With PET-OMAD-S (machine-learned potential), we obtain for Al5RuTaTi [P4/mmm, tetragonal] a unit cell volume of 120.6 Å³ and a number of formula units Z of 1.
Calculations on KMo2O5 [Cmmm] with r²SCAN+U yield a volume of the unit cell of 198.2 Å³ and a number of atoms in the cell of 16.
With DFT-HSE06, we obtain for Cd2TeO5 [Cmcm] a unit cell volume of 462.7 Å³ and a number of formula units Z of 4.
Calculations on AgAu2Sn [P-6m2, hexagonal] with DFT-PBEsol yield a volume of the unit cell of 84.83 Å³ and a number of formula units Z of 1.
With DFT-r2SCAN, we obtain for BiO4Sn [I-4m2, tetragonal] a unit cell volume of 185.7 Å³ and a number of formula units Z of 2.
Calculations on Hf3Se9TeW2 [P3m1, trigonal] with r²SCAN+rVV10 yield a unit-cell volume (Z = 1) of 356.1 Å³.
With PET-OMat-S (machine-learned potential), we obtain for CCu3S [Amm2, orthorhombic] a conventional cell volume (Z = 2) of 122.3 Å³.
With DFT-HSE06, we obtain for Ca2Zn2Al [Immm] a unit cell volume of 236.5 Å³, a number of atoms in the cell of 10 and a volume per atom of 23.65 Å³.
With DFT-r2SCAN, we obtain for CN2Ti4 [I4/mmm, tetragonal] a cell volume V of 153.9 Å³ and a number of formula units Z of 2.
Calculations on C9Mo4Ti3W2 [R-3m, rhombohedral] with DFT-r2SCAN yield a unit cell volume (hexagonal axes, Z = 3) of 550.8 Å³.
Calculations on CSi7 [P-43m] with DFT-PBE yield a cell volume V (Z = 1) of 140.1 Å³.
Calculations on AgNaNb2O6 [Pmc21, orthorhombic] with DFT-r2SCAN yield a unit-cell volume (Z = 2) of 242.4 Å³.
Calculations on Ti2ReSSe5 [Cm] with r²SCAN+D3(BJ) yield a cell volume V of 369.8 Å³ and a number of formula units Z of 2.
With DFT (LDA), we obtain for I3PZn3 [Pm, monoclinic] a cell volume V (Z = 1) of 197.0 Å³.
With DFT-r2SCAN, we obtain for Pd2SnTb2 [P4/mbm, tetragonal] a cell volume V of 219.1 Å³ and a number of formula units Z of 2.
Calculations on BN [P-6m2, hexagonal] with GFN1-xTB (tight binding) yield a unit cell volume (4 atoms) of 37.04 Å³.